Crystal & Symmetry & Case & experiment & Functional & Remark & Result \\
\hline
monoclinic V$_{3}$O$_{2}$Te$_{4}$ & C2/m & - & - & r²SCAN+rVV10 & - & ρ$_{calc}$ 5.42 g/cm3; decomposition energy ΔE$_{d}$ (compound minus competing phases) 202 meV/atom; energy of cohesion 4.49 eV atom⁻¹; Fermi-level density of states 0.48 per eV per atom \\
P63/mmc V2AlC(0001) on Pmn21 Ag3AsS4(010) & - & - & - & r²SCAN+rVV10 & this method failed a lab check: work of separation & work per unit area to separate the interface into two free surfaces 3.49 J/m^2 \\
triclinic Ti$_{3}$Y$_{4}$O$_{12}$ & P$\bar{1}$ & n-type carriers & - & r²SCAN with spin–orbit coupling & The electrons are so heavy that they may hop rather than move in bands, which the calculation assumes & (S²σ/τ)_max at T = 300 K 3.6 ×10¹⁰ W/(m K² s); (S²σ/τ)_max at T = 600 K 3.4 ×10¹⁰ W/(m K² s); (S²σ/τ)_max at T = 900 K 3.2 ×10¹⁰ W/(m K² s) \\
rhombohedral GaTlF$_{6}$ & R$\bar{3}$ & - & - & r²SCAN+rVV10 & - & ρ$_{calc}$ 6.29 g/cm3; decomposition energy ΔE$_{d}$ (compound minus competing phases) 26 meV/atom; energy of cohesion 3.82 eV atom⁻¹ \\
SrMgSi3 & I-4m2 & - & - & rSCAN & doubtful: it includes the strain energy of another functional's geometry & formation enthalpy -0.15 eV atom⁻¹ \\
triclinic CdCON$_{2}$H$_{4}$Cl$_{2}$ & P$\bar{1}$ & N vacancy, 2i site at (0.23, 0.84, 0.42) & - & r²SCAN+rVV10 with HSE06 band edges & further charges may be stable & charge-state transition level (+/0) referenced to the VBM 3.66 eV; donor ionization energy (+/0) 1.60 eV \\
rock-salt NaF & Fm-3m & - & - & r²SCAN & - & vibrational free energy F$_{vib}$ at T = 50 K 43 meV/atom; vibrational free energy F$_{vib}$ at T = 100 K 42 meV/atom; vibrational free energy F$_{vib}$ at T = 200 K 30 meV/atom; vibrational free energy F$_{vib}$ at T = 298 K 9 meV/atom; vibrational free energy F$_{vib}$ at T = 600 K -96 meV/atom; vibrational free energy F$_{vib}$ at T = 1000 K -294 meV/atom \\
monoclinic CeTl$_{3}$Br$_{6}$ & P2$_{1}$/c & - & - & r²SCAN+U shifted to the HSE06 gap & - & optical absorption edge at 1 μm⁻¹ (direct transitions only) 5.40 eV; computed absorption onset energy minus bandgap 1.06 eV; optical absorption edge at 10 μm⁻¹ (direct transitions only) 6.48 eV; α$_{dir}$(589 nm) 0.00 per μm; ideal solar cell efficiency for a 0.5 μm thick absorber with direct absorption only 0.0 % \\
orthorhombic ZrInCuSe$_{2}$S & Cmcm & p-type carriers & - & HSE06 with spin–orbit coupling & - & Seebeck coefficient at 600 K and a carrier concentration of 1e+18 cm⁻³ 536 uV/K; Seebeck coefficient at 600 K and a carrier concentration of 1e+19 cm⁻³ 344 uV/K; Seebeck coefficient at 600 K and a carrier concentration of 1e+20 cm⁻³ 175 uV/K; Seebeck coefficient at 600 K and a carrier concentration of 1e+21 cm⁻³ 47 uV/K \\
trigonal RuW$_{3}$NbC$_{5}$ & P3m1 & - & - & rSCAN & - & DOS near E$_{F}$ (about ±0.2 eV) 0.246 states/eV per atom \\
monoclinic Co$_{2}$TaZr & P2$_{1}$/m & (21$\bar{1}$) surface plane, ISPIN = 1 & - & PBEsol & - & surface energy γ 2.25 J/m^2 \\
cubic MoTa$_{2}$Ti & Fm$\bar{3}$m & - & - & PET-OMat-S (machine-learned potential) & - & VRH shear modulus G 38.28 GPa; Young's modulus (Voigt–Reuss–Hill average) 107.1 GPa; elastic tensor component C$_{11}$ 229.9 GPa; elastic tensor component C$_{12}$ 148.9 GPa; elastic tensor component C$_{44}$ 36.88 GPa; Poisson's ratio (Hill) 0.399 \\
trigonal WV$_{2}$TiN$_{4}$ & P3m1 & - & - & PBEsol & - & mean atomic volume 9.1 Å³ per atom \\
rhombohedral CdMgSi$_{2}$S$_{6}$ & R3 & - & - & mBEEF & - & mean atomic volume 18.4 Å³ per atom \\
rhombohedral Pt$_{8}$Te$_{7}$ & R3m & - & - & r²SCAN+rVV10 & - & bulk modulus B 50 GPa \\
Sr2HfS4 & I4/mmm & - & - & GLLB-SC & - & directional harmonic mean hole mass ⟨1/m$_{h}$*⟩⁻¹ 0.926 m₀ \\
Y2Si2O7 & P21/m & +2% biaxial strain in the (001) plane, other dimensions held & - & r²SCAN & - & energy relative to the unstrained structure 8.285 meV/atom; ⟨σ$_{∥}$⟩ (tension positive) 5.298 GPa \\
monoclinic AgCu$_{3}$ & P2$_{1}$/m & - & - & r²SCAN & - & ε$_{2}$^inter(3 eV) 6.3; ε$_{2}$^inter(5 eV) 5.1 \\
1T-VS$_{2}$ & - & [11$\bar{2}$0], [0001] shear strain component = +1.12% & - & r²SCAN+D3(BJ) & - & lowest zone-centre optic mode frequency (negative when imaginary) 137.4 cm⁻¹ \\
Ag3SiP7 & P21/m & holes & - & r²SCAN with spin–orbit coupling & The undoped crystal's own electrons and holes change the coefficient by 10 μV/K or more up to 10¹⁸ per cm³ at 600 K and up to 10¹⁹ at 900 K, and the second set's often at heavier doping and lower temperature too. Those values hang on the gap, and on giving electrons and holes the same relaxation time. r2SCAN usually makes a gap too narrow. HSE06 gives these bands a gap of 0.96 eV & Seebeck coefficient at 900 K and a carrier concentration of 1e+18 cm⁻³ 0 uV/K; Seebeck coefficient at 900 K and a carrier concentration of 1e+19 cm⁻³ 327 uV/K; Seebeck coefficient at 900 K and a carrier concentration of 1e+20 cm⁻³ 262 uV/K; Seebeck coefficient at 900 K and a carrier concentration of 1e+21 cm⁻³ 104 uV/K \\
cubic CdPtNbLi & F$\bar{4}$3m & - & - & PET-OMat-S (machine-learned potential) & - & VRH shear modulus G 55.15 GPa; Young's modulus (Voigt–Reuss–Hill average) 145.7 GPa; elastic tensor component C$_{11}$ 174.1 GPa; elastic tensor component C$_{12}$ 115.8 GPa; elastic tensor component C$_{44}$ 84.40 GPa; Poisson's ratio (Hill) 0.321 \\
monoclinic Ir$_{2}$La$_{5}$ & C2/c & (110) surface plane, terminated by half a plane of La over half a plane of La and Ir & - & r²SCAN & - & surface energy γ 0.85 J/m^2 \\
F-43m GaN(100) on P42/mnm TiO2(100) & - & - & the interface of GaN with TiO2: valence band offset 0.09 eV (GaN's edge is the higher, oxidised Ti film, XPS), conduction band offset 0.34 eV (GaN's edge is the higher, oxidised Ti film, XPS) & r²SCAN+rVV10 with HSE06 band edges & - & VBO (GaN − TiO$_{2}$) 0.235 eV; CBO (GaN − TiO$_{2}$) -0.135 eV \\
P42/nmc HfO2(001) on Fd-3m C(100) & - & - & - & r²SCAN+rVV10 & - & minimum interfacial distance 1.43 Å; interface dipole -1.02 eV \\